L12 Mn3Sb (Pm-3m) / r²SCAN+rVV10 / net magnetic moment 11.17 μB per formula unit
LiTaB2O6 (R-3, no. 148) / hybrid DFT (HSE06) / net moment 0.00 μB/formula unit
Tl5O4F2 (C2/m, no. 12) / r²SCAN+rVV10 / magnetic moment 0.00 μB per formula unit
Bi3Sc10Te3 (P-62m, no. 189) / DFT (r2SCAN) / total magnetic moment per formula unit 0.00 μB